- Ti2Bi in I4/mmm: r²SCAN resistivity–mean free path product along the worst axis 27.9 ×10⁻¹⁶ Ω m², transport spin polarization Pt 62 %